Simulation summary

* TiTa<sub>2</sub>C (Cmmm): PBEsol+DMFT electronic heat capacity coefficient γ 6.196 mJ/(mol K²)
* SrTiH<sub>4</sub> (R-3m): PBEsol+DMFT electronic heat capacity coefficient γ 7.740 mJ/(mol K²)
* IrCo<sub>4</sub>Ag<sub>3</sub> (P3m1): PBEsol+DMFT electronic heat capacity coefficient γ 96.08 mJ/(mol K²)
* WNi<sub>4</sub>Al (F-43m): PBEsol+DMFT electronic heat capacity coefficient γ 22.044 mJ/(mol K²)
* Rh<sub>3</sub>Ni (Pm-3m), (111)-oriented surface, 4.3 Å film: PBEsol+DMFT electronic heat capacity coefficient γ 43.60 mJ/(mol K²)
* FeReAu2Ga4 (P2/m), 2 + 2 superlattice: PBEsol+DMFT electronic heat capacity coefficient γ 19.344 mJ/(mol K²)
* hcp nickel (Ni) (P6<sub>3</sub>/mmc): PBEsol+DMFT electronic heat capacity coefficient γ 27.06 mJ/(mol K²); vs observed: Ni (Fm-3m): Sommerfeld coefficient = 7.02 mJ/(mol K²) (low temperature, low-temperature heat capacity)
* NbAuAl (P-6m2), on the lattice of HfAuAl: PBEsol+DMFT electronic heat capacity coefficient γ 5.796 mJ/(mol K²)
* MnCo<sub>4</sub>Pd (P3m1): PBEsol+DMFT electronic heat capacity coefficient γ 75.06 mJ/(mol K²)
* TaCo<sub>3</sub> (I4/mmm): PBEsol+DMFT electronic heat capacity coefficient γ 17.320 mJ/(mol K²)
* Co<sub>3</sub>IrNi<sub>2</sub> (P2/m): PBEsol+DMFT electronic heat capacity coefficient γ 83.40 mJ/(mol K²)
* YCo2Ge2 (P4/nmm), (100) surface, 4.0 Å film: PBEsol+DMFT electronic heat capacity coefficient γ 13.210 mJ/(mol K²)
* YTiPt6 (P4/mmm), +3.38% shear strain between [110] and [001]: PBEsol+DMFT electronic heat capacity coefficient γ 8.480 mJ/(mol K²)
* IrPd3 (Pm-3m): PBEsol+DMFT electronic heat capacity coefficient γ 11.764 mJ/(mol K²)
* CrMoAs<sub>4</sub> (P-3m1), 2 + 2 superlattice: PBEsol+DMFT electronic heat capacity coefficient γ 3.324 mJ/(mol K²)
* TaNb<sub>2</sub>Mn<sub>3</sub> (P4/mmm): PBEsol+DMFT electronic heat capacity coefficient γ 5.190 mJ/(mol K²)